First-principles data

| Formula | Space group | Theory | Result |
|---|---|---|---|
| FeGeOSe | #19 | DFT-r2SCAN | mean spins with what they induce (Fe) 4 μB |
| C20H10CoN12 | #2 | r2SCAN+rVV10 | mean spins with what they induce (Co) 3 μB |
| Ca2MnN3 | C2/c | DFT-r2SCAN | mean spins with what they induce (Mn) 1.71 μB |
| TiBr2F | Immm | r2SCAN+U+rVV10 | mean spins with what they induce (Ti) 1 μB |
| V4CrMn5 | #123 | DFT-r2SCAN | mean spins with what they induce (Cr) 3.21 μB |
| HfSnMoO6 | P42nm | DFT-r2SCAN | mean spins with what they induce (Mo) 2 μB |
| Mn(N2H5)2(SO4)2 | #2 | r2SCAN+U+rVV10 | mean spins with what they induce (Mn) 5 μB |
| RbSrRuO3 | #12 | DFT-r2SCAN | mean spins with what they induce (Ru) 2.66 μB |
| RbTlNiBr4 | #11 | r2SCAN+U+rVV10 | mean spins with what they induce (Ni) 2 μB |
| NiRh2Ir | #47 | DFT-r2SCAN | mean spins with what they induce (Ni) 1.01 μB |
| EuIr2Ge2 | #139 | r2SCAN+U | mean spins with what they induce (Eu) 7.06 μB |
| ScIr2O6 | P-31m | DFT-r2SCAN | mean spins with what they induce (Ir) 1.36 μB |
| spinel Lu2MnS4 | - | DFT-r2SCAN | mean spins with what they induce (Mn) 5 μB |
| Zr2FeSi2 | #71 | DFT-r2SCAN | mean spins with what they induce (Fe) 2.15 μB |
| LaFeWO6 | Pc | DFT-r2SCAN | mean spins with what they induce (Fe) 4.94 μB |